{"formula": "V₂IrC", "sg": "#160", "case": "uniaxial [112̄0] strain of +1%, laterally clamped", "xc": "PET-OMat-S (machine-learned potential)", "remark": "without LO-TO splitting", "ω_max(Γ) [cm⁻¹]": 722}
{"formula": "Sc3TiIr4", "sg": "P4/mmm", "xc": "r2SCAN", "resistivity × MFP, worst axis [×10⁻¹⁶ Ω m²]": 32.2}
{"formula": "BaZnGa", "sg": "P-6m2", "xc": "r2SCAN", "Ga 4p orbital occupancy per atom": 3.3, "occupied Ga 4p band center relative to the Fermi level [eV]": -1.39}
{"formula": "RuBr₃", "sg": "#59", "xc": "r2SCAN with spin–orbit coupling", "remark": "The undoped crystal's own electrons and holes change the coefficient by 10 μV/K or more up to 10²⁰ per cm³ at 300 K, up to 10²¹ at 600 K and up to 10²¹ at 900 K, and the second set's often at heavier doping and lower temperature too. Those values, of which some even have their sign reversed, hang on the gap, and on giving electrons and holes the same relaxation time. r2SCAN usually makes a gap too narrow. HSE06 gives these bands a gap of 1.11 eV; The holes are so heavy that they may hop rather than move in bands, which the calculation assumes", "undoped thermopower at 300 K with ∇T along a [μV K⁻¹]": -271, "undoped thermopower at 600 K with ∇T along a [μV K⁻¹]": -170, "undoped thermopower at 900 K with ∇T along a [μV K⁻¹]": -139}
{"formula": "Ba₂ThTcO₆", "sg": "#225", "xc": "r2SCAN", "average electron effective mass [m0]": 0.96}
{"formula": "ZnAlSbTe", "sg": "#160", "xc": "r2SCAN with spin–orbit coupling", "undoped thermopower at 900 K with ∇T along a [μV K⁻¹]": -266, "thermopower S (undoped, c direction, 900 K) [μV K⁻¹]": -360}
{"formula": "ThRhSn", "sg": "P-62m", "xc": "r2SCAN", "ħω_p,a [eV]": 1.6, "Drude plasma energy ħω_p in the c direction [eV]": 2.9}
{"formula": "Cu₂HgGeSeS₃", "sg": "#8", "case": "Hᵢ defect, under the most favorable growth conditions for the defect", "xc": "r2SCAN with HSE06 band edges", "energy of formation for net charge +1 with the electron chemical potential at the VBM [eV]": 0.84, "energy of formation for net charge 0 with the electron chemical potential at the VBM [eV]": 1.77, "energy of formation for net charge -1 with the electron chemical potential at the VBM [eV]": 3.24}
{"formula": "Mo2SeS3", "sg": "P3m1", "case": "Se on S's site, site 1b at 1/3 2/3 0.12, in the growth that favours it most", "xc": "r2SCAN+rVV10 with HSE06 band edges", "ΔHf (EF = E_VBM + Eg/2) [eV]": -0.04}
{"formula": "InP", "sg": "#216", "case": "interstitial boron (Bᵢ) diffusion, zinc-blende, singly positive", "xc": "HSE06", "ΔEm for 3D migration [eV]": 0.92}
{"formula": "Rb2KOsO4", "sg": "I4/mmm", "xc": "r2SCAN shifted to the HSE06 gap", "computed E_onset − Eg [eV]": 0.97, "lowest photon energy with direct absorption coefficient α_dir ≥ 10 μm⁻¹ [eV]": 4.63, "α at 589 nm (direct transitions only) [per μm]": 0.018, "η_max of an ideal 0.5 μm thick solar cell (direct transitions only) [%]": 2.2}
{"formula": "Li2CrO4", "sg": "R-3", "case": "electrons", "xc": "r2SCAN with spin–orbit coupling", "remark": "The electrons are so heavy that they may hop rather than move in bands, which the calculation assumes", "peak relaxation-time-normalized power factor at 300 K [×10¹⁰ W/(m K² s)]": 3.3, "peak relaxation-time-normalized power factor at 600 K [×10¹⁰ W/(m K² s)]": 3.1, "peak relaxation-time-normalized power factor at 900 K [×10¹⁰ W/(m K² s)]": 2.7}